Simulation summary

| compound | symmetry | functional | result |
|---|---|---|---|
| orthorhombic FeMnPdNi | Pmmm | PBEsol | conventional cell volume (Z = 1) 49.61 Å³; volume per atom 12.40 Å³ |
| N-phase NaNbO3 | - | MACE-MPA-0 (machine-learned potential) | volume of the conventional unit cell (hexagonal axes) 378.1 Å³; number of formula units Z 6 |